[r2SCAN+U] Al3 Fe2 O12 Y3 (Ia3̄d) (remark: without LO-TO splitting): maximum zone-center phonon frequency (no LO-TO splitting) = 836 1/cm
[r2SCAN+rVV10] P6₃/mmc MoS₂(0001)/Imma Ca₃GeO(011) interface: work per unit area to separate the interface into two free surfaces = 0.90 J/m², minimum interfacial distance = 2.85 angstrom
[DFT-r2SCAN] LiThCu4 (F-43m): average energy of a set of vacancies = 1.22 eV
[DFT-HSE06] Cd1 Cs3 H5 (I4/mcm): ion-clamped dielectric constant = 3.05, refractive index = 1.75, linear birefringence = 0.025, reflectivity below the band gap = 0.074, electronic polarizability αe = 21.6 Å³ per formula unit
[DFT-r2SCAN] hexagonal ε-NbN, (101̄1) face: work function φ = 3.45 eV; vs expt.: NbN (phase not stated): work function = 3.92 eV
[DFT-r2SCAN] Ag1 F1 Pb1 S1 (P4/nmm): DOS effective mass md* of the conduction band = 0.92 mₑ, CB effective density of states at 300 K = 2.2e+19 cm⁻³, energy separation to the next conduction band = 0.72 eV, hole effective mass mh* = 0.87 mₑ, hole density-of-states effective mass = 4.2 mₑ, VB effective density of states at 300 K = 2.2e+20 cm⁻³
[r2SCAN+SOC] Al1 Bi3 O6 (Cmc2₁), holes: S (900 K, doping 1e+18 cm⁻³) = 842 μV/K, S (900 K, doping 1e+19 cm⁻³) = 644 μV/K, S (900 K, doping 1e+20 cm⁻³) = 446 μV/K, S (900 K, doping 1e+21 cm⁻³) = 250 μV/K
[WC] Hf1 O8 Ta3 (I4/mmm) (remark: doubtful: it includes the strain energy of another functional's geometry): ΔHf = -2.88 eV per atom
[DFT-HSE06] Cu2 Pd3 W1 (P4/mmm), (001) in-plane biaxial strain of +1%: calculated band gap = 0.00 eV
[DFT-r2SCAN] Mg15 Y2 Zn2 (R3̄m): 4d-projected local density of states at the Fermi level per eV per yttrium atom = 1.22, 3d-projected local density of states at the Fermi level per eV per zinc atom = 0.003
[DFT-r2SCAN] Au6 Ca5 Zn1 (Immm): real permittivity ε′ at 633 nm = -7.4, Im(ε) at 633 nm = 11
[BEEF-vdW] Fe1 In1 Nb1 Ru1 (F4̄3m), (001) in-plane biaxial strain of +3%: V/N = 16.1 Å^3/atom
[DFT-r2SCAN] InAl7N8 (Cm): electron polaron coupling constant α = 0.667, stabilisation energy of the electron polaron = 71 meV, conduction-band polaron mass = 0.34 mₑ, Frohlich coupling strength for holes = 2.01, h⁺ polaron binding energy = 216 meV, hole effective mass including the polaron correction = 3.9 mₑ
[rev-vdW-DF2] Ga2 S2 Te1 (R3m): density of states within about 0.2 eV of the Fermi energy = 0.291 states/eV per atom
[DFT-r2SCAN] Ga1 N1 Sc3 (Pm3̄m): Sc-projected mean phonon frequency = 226 1/cm, Ga-projected mean phonon frequency = 138 1/cm, N-projected mean phonon frequency = 491 1/cm
[DFT-PBEsol] K2 Pt1 S2 (Cmc2₁): lowest zone-center optical phonon frequency (negative if imaginary) = 21.29 1/cm, orientationally averaged electronic relative permittivity εr,∞ = 5.413, long-wavelength refractive index n∞ averaged over polarisation directions = 2.327
[RPA+ on r2SCAN's orbitals] monoclinic ZrO₂, interstitial In (Inᵢ) diffusion, q = +3 (remark: this method missed its lab check): energy barrier for diffusion within the (1̄ 0 2) plane = 2.30 eV
[DFT-HSE06] O1 Sn2 Sr2 Y2 (I4/mmm): calculated Eg (with SOC) = 0.00 eV
[DFT-r2SCAN] CaFeAl11 (C2/m): modulus of elasticity in shear = 44.4 GPa, modulus of elasticity = 113 GPa, negative ratio of transverse to axial strain = 0.27, density = 3.01 g/cc, inverse volume compressibility = 81.1 GPa, universal anisotropy index A^U = 0.26
[r2SCAN+rVV10] As1 F1 Ti2 (I4/mmm): V/N = 13.8 Å^3/atom
[DFT-r2SCAN] F3 H1 Mg1 Rb2 (Immm): ΔE_hull = 16 meV/atom, cohesive energy Ec = 3.76 eV per atom, density = 3.69 g/cc
[r2SCAN+rVV10] amorphous Zr56Ba44 oxide (remark: a learned potential made the glass): harmonic phonon specific heat at 500 K = 0.430 kJ/(kg K), harmonic phonon specific heat at 600 K = 0.441 kJ/(kg K)
[DFT-r2SCAN] Pd4 Sb3 Sr2 (Cmce): L* = 72, redness (a*) = 5, CIE 1976 b* coordinate = 7, metric chroma C*ab = 8
[r2SCAN+U] Cr1 O2 Si1 (P2/c): ΔHf = -1.73 eV per atom
[r2SCAN+rVV10] Ba1 Ni1 Sr3 (I4mm): real permittivity ε′ at 633 nm = -6.1, Im(ε) at 633 nm = 12
[r2SCAN+D3(BJ)] Se4 Ta1 Te2 Ti2 (P3m1), (0001) in-plane biaxial strain of +2%, no out-of-plane cell relaxation: average nearest-neighbor distance = 2.669 angstrom, d_min(Ti–first shell) = 2.606 angstrom, longest center-to-vertex distance in the Ti coordination polyhedron = 2.617 angstrom
[r2SCAN+rVV10] KBa2AcS4 (P2/m): energy separation ΔE to the next valence band = 0.00 eV
[DFT-HSE06] As8 Ga3 In5 (Pm), neutral Va_As center (site 5 of 8), calculated in a cell of 32 atoms: calculated HOMO-LUMO gap = 0.000 eV
[DFT-r2SCAN] Ge1 Mg1 Ni1 (Pnma): unscreened Drude plasma frequency ħω_p = 4.61 eV, minimum unscreened ħω_p over polarizations = 3.52 eV, energy of the lowest plasmon mode = 16.59 eV, plasmonic quality factor −ε1/ε2 at 633 nm = 0.41, solar absorptance of an opaque sample = 39 %, daylight transmittance of a 10 nm film = 35 %
[DFT-r2SCAN] Ba2Zn2B6O13 (P-1), (001) surface, ending in Zn over 2 O: outward relaxation of surface Zn atoms relative to the slab center = -0.40 angstrom
[mBEEF] La9Fe2Sn3 (P-3m1) (remark: doubtful: it includes the strain energy of another functional's geometry): ΔHf = -0.47 eV per atom
[DFT-r2SCAN] F4 In1 K1 (Pnma): bulk modulus B0 = 31 GPa